Calculated properties

GaBa4 (I4/m, No. 87)
functional: DFT-r2SCAN
unit cell volume: 511.9 Å³
number of formula units Z: 2

silver(II) oxide (Pm-3n, No. 223)
functional: DFT-r2SCAN
unit cell volume: 208.0 Å³
number of formula units Z: 8
volume per atom: 13.00 Å³

Pd3AgCu2Au2In4 (P3m1)
functional: SevenNet-0 (machine-learned potential)
unit cell volume: 210.1 Å³
number of formula units Z: 1

In2CoAu (P3m1, No. 156)
functional: DFT-PBEsol
unit cell volume (Z = 1): 74.41 Å³

Co2LuY3Mg3 (Pm, No. 6)
functional: DFT-r2SCAN
unit cell volume (9 atoms): 211.3 Å³
volume per atom: 23.48 Å³

TiSbTe4 (P3, No. 143)
functional: r2SCAN+rVV10
unit cell volume (66 atoms): 2030 Å³

1T-platinum ditelluride
functional: r2SCAN+D3(BJ)
unit cell volume: 74.15 Å³
number of formula units Z: 1

SnLiAsTe (Pca2_1, No. 29)
functional: DFT-PBEsol
unit cell volume: 461.6 Å³
number of formula units Z: 4
volume per atom: 28.85 Å³

Zn2Sc (P6_3/mmc, No. 194)
functional: PET-OMat-S (machine-learned potential)
unit cell volume: 205.0 Å³
number of formula units Z: 4

VWSi4 (P4/mmm, No. 123)
functional: r2SCAN+rVV10
unit cell volume (6 atoms): 77.58 Å³

L12 AuCu3 (Pm-3m)
functional: EAM (force field)
unit cell volume: 52.74 Å³
number of formula units Z: 1

BaSrCaFeO6 (I-4m2)
functional: DFT-PBEsol
unit cell volume: 264.4 Å³
number of atoms in the cell: 20

ordered Mg0.5Cd0.5S (P4/mmm, No. 123)
functional: DFT (LDA)
unit cell volume (4 atoms): 72.61 Å³
volume per atom: 18.15 Å³

Pd2Ni2Ti2HfAs4 (Pm, No. 6)
functional: DFT-r2SCAN
unit cell volume: 175.1 Å³
number of formula units Z: 1
volume per atom: 15.92 Å³

Ru4Ge3C (R3, No. 146)
functional: DFT-PBEsol
unit cell volume (hexagonal axes, 24 atoms): 320.7 Å³
volume per atom: 13.36 Å³

NiPtFeMn (Pmmm, No. 47)
functional: DFT-PBEsol
unit cell volume: 49.02 Å³
number of atoms in the cell: 4
volume per atom: 12.26 Å³